Compound & Symmetry & Case & Functional & Remark & Result \\
\hline
cubic Ba$_{2}$AuP & Fm-3m & -0.75% biaxial strain in the (111) plane & r2SCAN & - & lowest optical phonon at the zone centre (negative if imaginary) 61.88 cm⁻¹; mean electronic relative permittivity 14.77; long-wavelength refractive index (mean over directions) 3.843 \\
rhombohedral ordered Mg$_{0.5}$Hg$_{0.5}$O & R-3m & - & r2SCAN & - & lowest optical phonon at the zone centre (negative if imaginary) 134.5 cm⁻¹; mean lattice thermal conductivity at 300 K 22.52 W/(m K); lattice thermal conductivity across the c axis at 300 K 18.73 W/(m K); lattice thermal conductivity along the c axis at 300 K 30.08 W/(m K); mean lattice thermal conductivity at 300 K with a single isotope of each element 23.05 W/(m K) \\
orthorhombic BaNi$_{3}$O$_{4}$ & Cmmm & - & r2SCAN & doubtful: the run may have ended in a false, metastable or unconverged electronic or spin state & lowest optical phonon at the zone centre (negative if imaginary) -83.56 cm⁻¹ \\
monoclinic LiScCl$_{4}$ & P2/m & - & HSE06+D3 & - & lowest optical phonon at the zone centre (negative if imaginary) 97.53 cm⁻¹ \\
trigonal CaIrAlO$_{6}$ & P-31c & - & GAM & - & lowest optical phonon at the zone centre (negative if imaginary) 67.21 cm⁻¹ \\
LiCuGa2Se4 & I-42m & - & PET-OMat-S (machine-learned potential) & - & lowest optical phonon at the zone centre (negative if imaginary) 66.70 cm⁻¹ \\
tetragonal Hf$_{2}$GaBi$_{3}$ & P-4m2 & -3% biaxial strain in the (001) plane & PET-MAD-S 1.6 (machine-learned potential) & - & lowest optical phonon at the zone centre (negative if imaginary) 57.06 cm⁻¹ \\
monoclinic ordered Sn$_{0.5}$Ge$_{0.25}$Si$_{0.25}$ & C2 & -1.2% uniaxial strain along [100] & PET-OMat-S (machine-learned potential) & - & lowest optical phonon at the zone centre (negative if imaginary) 55.00 cm⁻¹ \\
triclinic SrAu$_{2}$SiSSe$_{3}$ & P1 & - & PBEsol & - & lowest optical phonon at the zone centre (negative if imaginary) 25.91 cm⁻¹ \\
FeCo2AlC & P4/mmm & +1% biaxial strain in the (100) plane & r2SCAN & - & lowest optical phonon at the zone centre (negative if imaginary) 97.38 cm⁻¹ \\
tetragonal Al$_{3}$BN$_{2}$P$_{2}$ & P-4m2 & - & PBEsol & - & lowest optical phonon at the zone centre (negative if imaginary) 155.7 cm⁻¹; mean lattice thermal conductivity at 300 K 87.75 W/(m K); lattice thermal conductivity across the c axis at 300 K 101.5 W/(m K); lattice thermal conductivity along the c axis at 300 K 60.34 W/(m K); mean lattice thermal conductivity at 300 K with a single isotope of each element 88.59 W/(m K) \\
trigonal LaZrCo$_{2}$Si$_{2}$ & P-3m1 & -3% biaxial strain in the (0001) plane & r2SCAN & - & lowest optical phonon at the zone centre (negative if imaginary) 84.48 cm⁻¹ \\
tetragonal Y$_{2}$Zn$_{2}$In & P4/mbm & - & PET-OMat-S (machine-learned potential) & - & lowest optical phonon at the zone centre (negative if imaginary) 58.92 cm⁻¹ \\
cubic FeSi$_{2}$ & Fm-3m & +3.6% biaxial strain in the (001) plane, other dimensions held & r2SCAN & doubtful: differences from other cells or methods may come from unequal k-meshes, smearings or other settings & lowest optical phonon at the zone centre (negative if imaginary) 260.0 cm⁻¹ \\
Mg3Y6Cu2Ni & Cmmm & - & r2SCAN & - & lowest optical phonon at the zone centre (negative if imaginary) 63.71 cm⁻¹ \\
orthorhombic ScPb & Cmcm & - & HSE06 & - & lowest optical phonon at the zone centre (negative if imaginary) 35.60 cm⁻¹ \\
tetragonal LaAu$_{2}$Si$_{2}$ & P4/nmm & - & PBEsol & - & lowest optical phonon at the zone centre (negative if imaginary) 52.12 cm⁻¹ \\
Pd2AgB & R3m & - & PET-OMat-S (machine-learned potential) & - & lowest optical phonon at the zone centre (negative if imaginary) 68.29 cm⁻¹ \\
orthorhombic ordered Ga$_{0.5}$Al$_{0.5}$As$_{0.75}$Sb$_{0.25}$ & Cmm2 & +2% uniaxial strain along [010] & GFN1-xTB (tight binding) & - & lowest optical phonon at the zone centre (negative if imaginary) 38.77 cm⁻¹ \\
YLa & P-3m1 & - & PBEsol & - & lowest optical phonon at the zone centre (negative if imaginary) 33.85 cm⁻¹ \\
hexagonal MnB$_{2}$ & P6$_{3}$/mmc & - & HSE06 & doubtful & lowest optical phonon at the zone centre (negative if imaginary) 127.8 cm⁻¹ \\
LiCd2GaS4 & I-42m & - & SevenNet-0 (machine-learned potential) & - & lowest optical phonon at the zone centre (negative if imaginary) 65.94 cm⁻¹ \\
trigonal HfTi$_{2}$C$_{2}$N & P3m1 & - & PBEsol & - & lowest optical phonon at the zone centre (negative if imaginary) 143.7 cm⁻¹; resistivity from phonons at 300 K (in the basal plane) 10.87 μΩ cm; resistivity from phonons at 300 K (along c) 16.81 μΩ cm; electron-phonon coupling constant λ 0.297; electrons' mean free path at 300 K 11.69 nm \\
rhombohedral ordered Cd$_{0.2}$Zn$_{0.8}$S$_{0.4}$Te$_{0.6}$ & R3m & -0.8% biaxial strain in the (10-10) plane & Stillinger-Weber (force field) & - & lowest optical phonon at the zone centre (negative if imaginary) 38.91 cm⁻¹ \\